{"formula": "CuPtSbSe3", "sg": "P212121", "xc": "r²SCAN", "formation energy per atom [eV atom⁻¹]": -0.34}
{"formula": "Sr3Pd2O5", "sg": "Immm", "xc": "r2SCAN+rVV10", "formation energy per atom [eV atom⁻¹]": -2.16}